Simulation summary

With r²SCAN+rVV10, we obtain for Sn5Te7 [C2/m] a unit-cell volume (24 atoms) of 779.0 Å³. Calculations on C12TeF10 [P21, No. 4] with r2SCAN meta-GGA yield a unit-cell volume (Z = 2) of 649.1 Å³.